{"compound": "Y3CoO6", "space_group": "Cmc21, orthorhombic", "method": "Boltzmann equation in r2SCAN", "coherence fraction κC/(κP + κC) at 300 K from r2SCAN BTE calculations [%]": 12.69, "average frequency-normalised phonon broadening at 300 K at the r2SCAN level [%]": 2.6}
{"compound": "amorphous B32H28N25C15 at 1.753 g/cm³", "method": "r2SCAN with HSE06's shift", "remark": "a learned potential made the glass; this method failed a lab check: refractive index", "index of refraction (n) for 633 nm light": 1.912}
{"compound": "Sr2AuIn2", "space_group": "C2/m", "method": "DFT-r2SCAN", "bare conduction-electron plasma energy Ep [eV]": 2.80, "lowest principal unscreened plasma frequency [eV]": 1.84, "lowest-energy plasmon [eV]": 10.23, "−ε1/ε2 at 633 nm": 0.16, "total solar absorptance of an opaque surface [%]": 43, "visible light transmission (VLT) through a 10 nm film [%]": 33}
{"compound": "Mn2FeNbO6", "space_group": "R3, rhombohedral", "system": "temp. 600 K", "method": "r2SCAN+U", "frequency at 50% cumulative lattice thermal conductivity [1/cm]": 70, "frequency at 90% cumulative lattice thermal conductivity [1/cm]": 186}
{"compound": "SnGe", "space_group": "R3m, rhombohedral", "system": "Al on the Sn site (Al(Sn)) (site 1 of 4), 1 in every 16 substituted", "method": "DFT-r2SCAN", "electronic DOS in a window of about ±0.4 eV centered on the Fermi energy [states/eV per atom]": 0.134}
{"compound": "Fr2AgInBr6", "space_group": "Fm-3m, cubic", "method": "DFT-HSE06", "theoretical band gap [eV]": 1.30}
{"compound": "TiNbO4", "space_group": "P-1", "method": "r2SCAN+U", "elastic modulus c11 [GPa]": 279, "elastic modulus c12 [GPa]": 159, "elastic modulus c13 [GPa]": 162, "elastic modulus c22 [GPa]": 311, "elastic modulus c23 [GPa]": 128, "elastic modulus c33 [GPa]": 290}
{"compound": "anatase HfO2", "space_group": "I41/amd, tetragonal", "system": "+2% [001] uniaxial strain, lateral dimensions fixed", "expt.": "unstrained HfO2 (phase not stated): smallest direct gap = 5.9 eV", "method": "PBE0", "theoretical min. direct gap [eV]": 7.140}
{"compound": "Ca2MgPN", "space_group": "P4/mmm, tetragonal", "method": "DFT-r2SCAN", "bandgap (r2SCAN, SOC not included) [eV]": 0.06}
{"compound": "Ba2Mn2PuN6", "space_group": "R-3m", "method": "DFT-r2SCAN", "Ba 5d projected DOS at the Fermi level (states/eV per Ba atom)": 0.035, "Mn 3d projected DOS at the Fermi level (states/eV per Mn atom)": 0.16, "Pu 6d projected DOS at the Fermi level (states/eV per Pu atom)": 0.036, "Pu 5f projected DOS at the Fermi level (states/eV per Pu atom)": 0.63, "N 2p projected DOS at the Fermi level (states/eV per N atom)": 0.031}
{"compound": "Zr2PtPdCu2In2", "space_group": "P-4m2, tetragonal", "system": "Ni on the Cu site (Ni(Cu)) (site 1 of 2), 1 in every 8 substituted", "method": "MACE-MPA-0 (machine-learned potential)", "substitutional energy [eV]": -0.16}
{"compound": "MgGeAs2", "space_group": "I-42d, tetragonal", "system": "antisite As on the Ge sublattice (As(Ge)), under the most favorable growth conditions for the defect", "method": "r2SCAN with HSE06 band edges", "ΔEf(q = +1) with the Fermi energy at the VBM [eV]": 0.29, "ΔEf(q = 0) with the Fermi energy at the VBM [eV]": 1.26, "ΔEf(q = -1) with the Fermi energy at the VBM [eV]": 2.64}
{"compound": "VWRhAg", "space_group": "Pmmm", "method": "DFT-PBEsol", "remark": "without LO-TO splitting", "ω_max(Γ) [1/cm]": 249}
{"compound": "MgCdZn3S5", "space_group": "R3m, rhombohedral", "system": "uniaxial [1-100] strain of -1%", "method": "r2SCANh", "theoretical min. direct gap [eV]": 2.880}
{"compound": "double perovskite La2FeIrO6", "system": "start: r²SCAN", "method": "DFT (r2SCAN)", "Eg (r2SCAN starting point of G0W0) [eV]": 0.90}
{"compound": "La2Co3RuP4", "space_group": "P-4m2, tetragonal", "method": "DFT-r2SCAN", "K0 [GPa]": 155}
{"compound": "Ca5MgSe6", "space_group": "C2/m, monoclinic", "method": "r2SCAN+rVV10 shifted to the HSE06 gap", "static index of refraction (electronic only)": 2.28, "ε∞": 5.19, "optical constant n at 589 nm": 2.39, "static electronic birefringence": 0.000, "birefringence at 589 nm": 0.000, "V-number": 16}
{"compound": "LuScSe4", "space_group": "P4/nmm, tetragonal", "system": "(2+2) SL", "method": "PET-OMat-S (machine-learned potential)", "C11 [GPa]": 124.6, "C12 [GPa]": 65.82, "C13 [GPa]": 41.43, "C33 [GPa]": 135.6, "C44 [GPa]": 32.95}
{"compound": "PtS2", "space_group": "R-3m, rhombohedral", "method": "DFT-HSE06", "ε∞": 8.79, "refraction index": 2.96, "optical anisotropy Δn": 1.437, "sub-gap reflectivity R": 0.246, "high-frequency polarizability α∞ [Å³ per formula unit]": 11.5}
{"compound": "Sb2CrS6", "space_group": "C2/m", "method": "BEEF-vdW", "net magnetization [μ_B/atom]": 0.26}
{"compound": "film of Ni2Si (001) (Pnma) on SrBi2O4 (100) (C2/m)", "method": "r2SCAN+rVV10", "remark": "this method failed a lab check: work of separation", "ideal work of separation [J/m^2]": 1.13}
{"compound": "Hg3Cd7F20", "space_group": "C2/m, monoclinic", "method": "r2SCAN+rVV10", "net magnetization [μ_B/atom]": 0.00}
{"compound": "Mn7Co", "space_group": "R-3m, rhombohedral", "method": "HISS", "volume [A^3/atom]": 17.4}
{"compound": "SrMg2P2", "space_group": "P-3m1, trigonal", "method": "r2SCAN+rVV10", "formation enthalpy [eV per atom]": -1.16}
{"compound": "amorphous La45Hf27Si20Al8 oxide", "method": "r2SCAN+rVV10", "remark": "a learned potential made the glass", "density [g cm⁻³]": 6.136, "tensile modulus [GPa]": 93.913, "⟨CN_cation⟩": 5.928, "avg. bond length [angstrom]": 2.235, "formation energy relative to the pure elements [eV per atom]": -3.589}
{"compound": "La2S2Po", "space_group": "P-3m1, trigonal", "method": "DFT-r2SCAN", "unit-cell parameter a [angstrom]": 4.760, "unit cell dimension c [angstrom]": 7.979}
{"compound": "In0.246Ga0.754P", "space_group": "F-43m", "system": "random alloy", "method": "DFT-HSE06", "theoretical band gap [eV]": 2.27}
{"compound": "cubic ZrO2", "expt.": "band gap = 5.8 eV (cubic fluorite, indirect)", "method": "an optimally tuned hybrid with spin-orbit coupling", "theoretical band gap [eV]": 5.41}
{"compound": "TiNbAu", "space_group": "P4/nmm, tetragonal", "system": "at 8 gigapascals", "method": "DFT-PBEsol", "lowest zone-centre optic mode frequency (negative when imaginary) [1/cm]": 86.39}
{"compound": "PbSn2MgS4", "space_group": "P2/m, monoclinic", "method": "DFT-PBEsol", "formation enthalpy [eV per atom]": -0.67}
{"compound": "film of LaAsTe (100) (Pnma) on CaAgAs (10-10) (P-62m)", "method": "r2SCAN+rVV10", "ideal work of separation [J/m^2]": 1.41, "shortest nearest-neighbour distance across the interface [angstrom]": 2.45, "interfacial dipole energy [eV]": -0.0239}
{"compound": "OsSi2", "space_group": "C2/m, monoclinic", "method": "DFT-r2SCAN", "interband imaginary permittivity ε″ at 0.5 eV": 0.15, "interband imaginary permittivity ε″ at 0.75 eV": 2.4, "interband imaginary permittivity ε″ at 1 eV": 3.2, "interband imaginary permittivity ε″ at 1.25 eV": 2.6, "interband imaginary permittivity ε″ at 1.5 eV": 2.3, "interband imaginary permittivity ε″ at 2 eV": 2.5}